DFT results

compound; space group; method; result
aluminum (Al); No. 63; PET-OMAD-S (machine-learned potential); "unit cell volume 69.18 Å³; number of atoms in the cell 4; volume per atom 17.30 Å³"
C40 vanadium disilicide; No. 181; BLYP; unit cell volume (Z = 3) 120.7 Å³
indium(III) chloride (InCl3); No. 12; r2SCAN+rVV10; "unit cell volume 420.8 Å³; number of formula units Z 4"
AlCu4Ti; No. 65; MACE-MPA-0 (machine-learned potential); unit cell volume (12 atoms) 155.5 Å³
AgTaN2; R-3m; DFT-PBE; unit cell volume (hexagonal axes, 12 atoms) 153.1 Å³
Zr2HfGeO8; No. 21; DFT-PBEsol; "unit cell volume 316.1 Å³; number of atoms in the cell 24"
Ge7Si2C; No. 160; PET-MAD-S 1.6 (machine-learned potential); unit cell volume (hexagonal axes, Z = 3) 597.4 Å³
WMoTi6Ge4; No. 12; vdW-DF3-opt2; "unit cell volume 368.6 Å³; number of formula units Z 2; volume per atom 15.36 Å³"
Pd3Si4; No. 12; MACE-MPA-0 (machine-learned potential); "unit cell volume 224.6 Å³; number of atoms in the cell 14; volume per atom 16.04 Å³"
CoRu2; No. 69; optB86b-vdW; unit cell volume (Z = 4) 157.4 Å³
YRbTe2; No. 164; r2SCAN+rVV10; "unit cell volume (Z = 1) 148.8 Å³; volume per atom 37.19 Å³"
FeSi8As7S8; No. 1; r2SCAN+rVV10; unit cell volume (24 atoms) 534.0 Å³
L12 Au3Li; -; DFT-PBEsol; "unit cell volume 63.28 Å³; number of atoms in the cell 4; volume per atom 15.82 Å³"
Pa3LaN6; No. 11; DFT-r2SCAN; unit cell volume (20 atoms) 304.4 Å³
AgCsF6; No. 148; DFT-PBEsol; "unit cell volume (hexagonal axes) 424.0 Å³; number of formula units Z 3"
Sn6NiLu2; No. 65; DFT-r2SCAN; unit cell volume (Z = 2) 421.4 Å³
VCr2; Fd-3m; DFT-r2SCAN; unit cell volume (24 atoms) 296.0 Å³
Ga2InPSb2; No. 119; DFT (LDA); unit cell volume (12 atoms) 320.5 Å³
Ti2TlCsO5; No. 14; DFT-r2SCAN; "unit cell volume 654.8 Å³; number of formula units Z 4; volume per atom 18.19 Å³"
Ti2TaSi2C5; No. 156; WC; "unit cell volume 122.3 Å³; number of formula units Z 1"
thallium indium diselenide (TlInSe2); No. 194; r2SCAN+rVV10; "unit cell volume 212.9 Å³; number of formula units Z 2; volume per atom 26.61 Å³"
zinc-blende BeS; F-43m; r2SCAN+D3(BJ); "unit cell volume 114.3 Å³; number of formula units Z 4"
Al2GaAs2Sb; No. 6; MACE-MPA-0 (machine-learned potential); unit cell volume (12 atoms) 303.0 Å³
Sc3LaSe6; No. 44; MACE-MPA-0+D3(BJ) (machine-learned potential); unit cell volume (Z = 2) 502.6 Å³
Fe5Cr4; No. 139; PET-OMat-S (machine-learned potential); "unit cell volume 204.9 Å³; number of formula units Z 2; volume per atom 11.39 Å³"
Sc2AlB3N6; P31m; vdW-DF3-opt2; unit cell volume (12 atoms) 114.1 Å³
CrMoZrN3; No. 44; N12; "unit cell volume 120.3 Å³; number of formula units Z 2"
TaWIrPt5; Amm2; SG4; unit cell volume (Z = 2) 241.2 Å³
Pb2La4Ca2ON; No. 139; PET-OMat-S (machine-learned potential); "unit cell volume (Z = 2) 516.6 Å³; volume per atom 25.83 Å³"
RhMn3Nb2; No. 194; DFT-PBEsol; "unit cell volume (Z = 2) 159.2 Å³; volume per atom 13.27 Å³"
CuPdLa2; No. 38; DFT (LDA); unit cell volume (8 atoms) 188.3 Å³
V2W2CN3; No. 65; DFT-PBEsol; "unit cell volume 150.5 Å³; number of formula units Z 2; volume per atom 9.409 Å³"